Within MS-PBEl, YbCl2 [Pnnm] is found to have a unit cell volume (Z = 2) of 169.6 Å³. Hf2InLiO6 [R3] was studied in WC, where its unit cell volume (hexagonal axes) equals 364.2 Å³ and its number of formula units Z equals 3. Within PET-OMAD-S (machine-learned potential), MoVCu2Ge4 [P4mm] is found to have a unit cell volume (Z = 1) of 111.8 Å³ and a volume per atom of 13.98 Å³. NaCl-type tin monoselenide was studied in PET-OMat-S (machine-learned potential), where its unit cell volume equals 222.1 Å³ and its number of formula units Z equals 4. B1 strontium sulfide was studied in PET-OMat (a learned potential that was trained on PBE), at its own relaxed structure and not DFT's, where its unit cell volume (Z = 4) equals 222.7 Å³. NbCuSn [P63/mmc] was studied in HISS, where its unit cell volume (6 atoms) equals 100.7 Å³ and its volume per atom equals 16.78 Å³. HfTiGa4Al6 [I-42m] was studied in r²SCAN+D3(BJ)-ATM, where its unit cell volume equals 407.6 Å³, its number of atoms in the cell equals 24 and its volume per atom equals 16.98 Å³. CuNi2AlTe4 [I-4] was studied in DFT-r2SCAN, where its unit cell volume (Z = 2) equals 399.9 Å³. Si5N7 [P-6] was studied in DFT-r2SCAN, where its unit cell volume equals 733.0 Å³ and its number of atoms in the cell equals 72. Within DFT-r2SCAN, NbZr4N5 [I4/m] is found to have a unit cell volume (20 atoms) of 235.8 Å³ and a volume per atom of 11.79 Å³. CrSrF4 [I4/mcm] was studied in r²SCAN+U+rVV10, where its unit cell volume (24 atoms) equals 346.6 Å³ and its volume per atom equals 14.44 Å³. Within DFT-r2SCAN, AlSiO3 [P-31m] is found to have a unit cell volume (10 atoms) of 112.9 Å³. Co2Sr2O5 [Amm2] was studied in r²SCAN+U, where its unit cell volume (36 atoms) equals 475.6 Å³. MoWTa2C4 [Pmm2] was studied in MACE-MPA-0 (machine-learned potential), where its unit cell volume equals 86.64 Å³ and its number of formula units Z equals 1. FeMn2LuSr2O9 [P2_1/c] was studied in r²SCAN+U, where its unit cell volume equals 666.0 Å³ and its number of atoms in the cell equals 60. Ru4La3P4 [Immm] was studied in DFT-r2SCAN, where its unit cell volume equals 409.0 Å³ and its number of atoms in the cell equals 22.